crystal, space group, theory, result
ordered K1.5Na0.5N2F, Cm, PBEsol, unit cell volume 333.0 Å³; number of atoms in the cell 20
HgNi, Pm-3m, HSE06, unit-cell volume (2 atoms) 30.14 Å³